First-principles data

## monoclinic CuNbO3 (copper niobium oxide) in C2/m
PET-MAD-S 1.6 (machine-learned potential) results
unit cell volume: 544.8 Å³
number of atoms in the cell: 40

## tetragonal IrNi2GaB (iridium nickel gallium boride) in P4/mmm
PET-OMat-S (machine-learned potential) results
unit cell volume: 60.37 Å³
number of formula units Z: 1
volume per atom: 12.07 Å³

## orthorhombic Ca-La-Zn compound Ca2La2Zn in Cmcm
r2SCAN meta-GGA results
cell volume: 680.4 Å³
number of formula units Z: 4
volume per atom: 34.02 Å³

## tetragonal Pd-Cu compound PdCu8 in I4/mmm
MEAM (force field) results
cell volume: 213.9 Å³
number of formula units Z: 2

## orthorhombic Ti-Mo-Sn compound Ti2MoSn in Ama2
MACE-MPA-0 (machine-learned potential) results
cell volume: 273.6 Å³
number of atoms in the cell: 16

## trigonal Ta-W-Mo compound TaWMo4 in P-3m1
PET-OMat-S (machine-learned potential) results
cell volume V (6 atoms): 97.20 Å³

## triclinic MgHgGe2As3P in P1
HISS results
unit cell volume: 190.3 Å³
number of formula units Z: 1

## trigonal SnMoS3Se in P3m1
PBE+D3(BJ) results
unit cell volume: 120.6 Å³
number of formula units Z: 1

## D022 tantalum trialuminide in I4/mmm
r2SCAN meta-GGA results
unit-cell volume (Z = 2): 125.4 Å³
volume per atom: 15.67 Å³

## monoclinic ZrTiO4 (zirconium titanate) in C2/c
r2SCAN+U results
unit cell volume (24 atoms): 255.4 Å³

## monoclinic HfGeSiN4 in Cm
PET-OMAD-S (machine-learned potential) results
conventional cell volume (Z = 4): 298.0 Å³

## cubic Mg4Ni3AgSb4 (magnesium nickel silver antimonide) in P-43m
DFT-LDA results
cell volume V: 221.0 Å³
number of formula units Z: 1